Computed values

a-Fe$_{77}$B$_{23}$; r²SCAN (remark: a learned potential made the glass); density ρ: 7.304 g/cc; CN_avg: 12.14; mean bond length ⟨d⟩: 2.453 angstrom; ΔE$_f$: 0.016 eV per atom
melt-quenched amorphous Te$_{80}$Ge$_{13}$Ga$_7$; r2SCAN+rVV10 (remark: a learned potential made the glass); density ρ: 5.504 g/cc; elastic modulus: 21.257 GPa; CN_avg: 2.618; mean bond length ⟨d⟩: 2.717 angstrom; ΔE$_f$: 0.012 eV per atom
FeRhAl$_2$ (space group Pmmn, no. 59); r²SCAN; density ρ: 6.67 g/cc; decomposition energy (negative if stable): 50 meV atom⁻¹; cohesive energy of the solid: 4.98 eV per atom; DOS at E$_F$: 0.38 per eV per atom
NaCuSnTe$_2$ (space group Pnma, no. 62); r²SCAN; density ρ: 5.42 g/cc; decomposition energy (negative if stable): 46 meV atom⁻¹; cohesive energy of the solid: 2.99 eV per atom
TiNiGe (space group Pnma, no. 62), spin polarization neglected; r²SCAN; density ρ: 7.24 g/cc; cohesive energy of the solid: 5.11 eV per atom; DOS at E$_F$: 0.118 per eV per atom [experiment: TiNiGe (NiTiSi type, Pnma): density 7.11 g/cm³ (293 K, X-ray density, X-ray diffraction)]
a-Fe$_{82}$B$_6$Co$_6$Zr$_6$; r²SCAN (remark: a learned potential made the glass); density ρ: 7.52 g/cc
melt-quenched amorphous Si$_{0.64}$Al$_{0.29}$B$_{0.07}$O$_{0.58}$N$_{0.83}$; r2SCAN+rVV10 (remark: a learned potential made the glass); density ρ: 2.860 g/cc; elastic modulus: 171.321 GPa; mean coordination of the cations: 3.968; mean bond length ⟨d⟩: 1.735 angstrom; ΔE$_f$: -1.807 eV per atom
Ca$_3$HfGeO$_7$ (space group I4mm, no. 107); r²SCAN; density ρ: 5.290 g/cc; average nearest-neighbour interatomic distance: 2.038 angstrom; lattice parameter along the a axis: 3.952 angstrom; cell length c: 19.42 angstrom; Ca-site bond distance averaged over the first neighbor shell: 2.698 angstrom
melt-quenched amorphous HfO$_2$–ZrO$_2$–La$_2$O$_3$ (68.8 mol% HfO$_2$, 27.1 mol% ZrO$_2$, 4.2 mol% La$_2$O$_3$); r2SCAN+rVV10 (remark: a learned potential made the glass); density ρ: 8.115 g/cc; elastic modulus: 148.199 GPa; mean coordination of the cations: 6.450; mean bond length ⟨d⟩: 2.145 angstrom; ΔE$_f$: -3.729 eV per atom
V2CAs2 (space group R-3m); r2SCAN+rVV10; density ρ: 5.92 g/cc
CuMn$_3$O$_4$ (space group C2/m, no. 12); r2SCAN+U; density ρ: 5.25 g/cc; decomposition energy (negative if stable): 90 meV atom⁻¹; DOS at E$_F$: 0.35 per eV per atom
FeGa4 (space group Im-3m); r²SCAN; density ρ: 6.53 g/cc; decomposition energy (negative if stable): 5 meV atom⁻¹; cohesive energy of the solid: 3.28 eV per atom; DOS at E$_F$: 0.29 per eV per atom